According to HSE06 + SOC, positive charge carriers (holes) in RbAsO$_{2}$ [Pbcm, #57] has a Seebeck coefficient at 900 K (doping 1e+18 per cm³) of 839 μV/K, a Seebeck coefficient at 900 K (doping 1e+19 per cm³) of 641 μV/K, a Seebeck coefficient at 900 K (doping 1e+20 per cm³) of 442 μV/K and a Seebeck coefficient at 900 K (doping 1e+21 per cm³) of 244 μV/K.

At the DFT-r2SCAN level, RuCo$_{2}$Nb [P4/mmm, #123] shows a resistivity times mean free path along worst axis of 12.6 ×10⁻¹⁶ Ω m².

At the r2SCAN+D4 level, GeBi2Se [I4/mmm] shows a density of 8.45 g/cm³, an energy above competing phases of 259 meV/atom and a states at Fermi level of 0.43 per eV per atom.

At the r2SCAN+rVV10 level, CeLa$_{3}$Na$_{4}$S$_{8}$ [R-3m, #166] (at 600 K) shows a lattice thermal conductivity within one 100 nm grain (a) of 1.7 W/(m K), a lattice thermal conductivity within one 100 nm grain (b) of 1.7 W/(m K) and a lattice thermal conductivity within one 100 nm grain (c) of 0.71 W/(m K).

At the HSE06 + SOC level, ruarsite (RuAsS) [P2$_{1}$/c, #14] shows a undoped carriers of each sign (900 K) of 3.3e+16 per cm³.

According to DFT-r2SCAN, GaNiMn$_{6}$N$_{2}$ [Fm-3m, #225] has a permittivity at 633 nm (ε1) of 8.9 and a permittivity at 633 nm (ε2) of 17.

At the HSE06 with independent particles level, ordered Sc$_{0.25}$Ga$_{0.75}$N [Cm, #8] shows a Abbe number on HSE06's bands of 23.5, an electronic permittivity by independent particles on HSE06's bands of 5.02 and an absorption coefficient at 248 nm on HSE06's bands of 11.69 per μm.

At the r2SCAN+rVV10 level, C$_{6}$H$_{8}$Cl$_{4}$N$_{4}$Pd [P2$_{1}$/c, #14] shows an electron mass (at 22° from [101]) of 0.69 m_e and an electron mass (along b) of 0.79 m_e.